DFT results

* Re2ThSi2 (I4/mmm, tetragonal): r2SCAN meta-GGA volume of the unit cell (Z = 2) 178.1 Å³
* ScB2N3 (R32, rhombohedral): r2SCAN+D3(BJ) volume of the unit cell (hexagonal axes) 407.8 Å³, number of atoms in the cell 36
* SnBe2SiP4 (I-4, tetragonal): HSE06 hybrid DFT volume of the unit cell 289.4 Å³, number of formula units Z 2, volume per atom 18.09 Å³
* TaRhNi2 (P4/mmm): SevenNet-l3i5 (machine-learned potential) volume of the unit cell (4 atoms) 53.56 Å³
* NbTaO4 (I4_1/a, tetragonal): r2SCAN meta-GGA volume of the unit cell 1125 Å³, number of atoms in the cell 96
* Ir2S3 (iridium sesquisulfide) (Pbcn, orthorhombic): rev-vdW-DF2 volume of the unit cell 317.2 Å³, number of formula units Z 4
* Al2SiAs2Se2 (P-42m, tetragonal): r2SCAN+rVV10 volume of the unit cell (Z = 2) 320.5 Å³
* TcHfSr2O6 (Fm-3m, cubic): r2SCAN meta-GGA volume of the unit cell (40 atoms) 528.0 Å³, volume per atom 13.20 Å³
* EuVO3 (Pnma): r2SCAN meta-GGA volume of the unit cell 227.0 Å³, number of formula units Z 4, volume per atom 11.35 Å³
* PtTiSi (Pnma, orthorhombic): r2SCAN meta-GGA volume of the unit cell (12 atoms) 177.0 Å³, volume per atom 14.75 Å³
* ZnRh (C2/m, monoclinic): r2SCAN meta-GGA volume of the unit cell 108.5 Å³, number of atoms in the cell 8
* Er2Ba3O5Te (P4/mmm, tetragonal): r2SCAN meta-GGA volume of the unit cell (11 atoms) 227.7 Å³
* C16H13ClN2O3 (Cc, monoclinic): r2SCAN+rVV10 volume of the unit cell 1364 Å³, number of formula units Z 4
* Sr2TeSe5 (P2_12_12, orthorhombic): r2SCAN+rVV10 volume of the unit cell 866.6 Å³, number of formula units Z 4
* Ge2TeSe6 (C2/m): rev-vdW-DF2 volume of the unit cell 440.5 Å³, number of formula units Z 2
* NaK3Te4O10 (Pm, monoclinic): r2SCAN+D3(BJ) volume of the unit cell 365.0 Å³, number of formula units Z 1
* full-Heusler GaHfPd2: SCAN volume of the unit cell 254.6 Å³, number of atoms in the cell 16
* ZnMg2Te3 (Cc, monoclinic): r2SCANh volume of the unit cell (24 atoms) 765.4 Å³
* TiZr3Ta4Si4 (C2/m, monoclinic): DFT (PBEsol) volume of the unit cell 401.0 Å³, number of formula units Z 2
* InYN2 (R3m): TPSS volume of the unit cell (hexagonal axes) 206.6 Å³, number of atoms in the cell 12
* ZnMg2Cd2Te5 (R3m, rhombohedral): DFT-LDA volume of the unit cell (hexagonal axes) 962.0 Å³, number of atoms in the cell 30
* LiZnNiF6 (Pc): r2SCAN+U volume of the unit cell 189.9 Å³, number of atoms in the cell 18, volume per atom 10.55 Å³
* Cd4TeSSe2 (P3m1): DFT (PBEsol) volume of the unit cell 456.2 Å³, number of atoms in the cell 16
* B4P3As (I-42m): DFT (PBEsol) (remark: doubtful: it relaxed to a cell whose proportions differ from the given one's by over 8%) volume of the unit cell (16 atoms) 192.5 Å³
* skutterudite rhodium triantimonide: DFT (PBE) volume of the unit cell 823.7 Å³, number of atoms in the cell 32, volume per atom 25.74 Å³
* Cs2CaH4 (I4/mmm): PET-OMat-S (machine-learned potential) volume of the unit cell (Z = 2) 332.4 Å³, volume per atom 23.74 Å³
* SnAg2Cs2S4 (P4_2/mcm, tetragonal): r2SCAN+rVV10 volume of the unit cell (18 atoms) 526.0 Å³
* ScS (P63/mmc): DFT (PBEsol) volume of the unit cell (Z = 2) 69.52 Å³
* Bi4Au2YLu (P4mm, tetragonal): DFT (PBEsol) volume of the unit cell 199.5 Å³, number of formula units Z 1
* Mg2CaF6 (I4/mmm, tetragonal): r2SCAN meta-GGA volume of the unit cell (18 atoms) 199.6 Å³
* MnNi2S3 (P6_3/mmc, hexagonal): r2SCAN meta-GGA volume of the unit cell 179.9 Å³, number of atoms in the cell 12
* Sr2CaAl (P4mm): HISS volume of the unit cell 161.9 Å³, number of formula units Z 1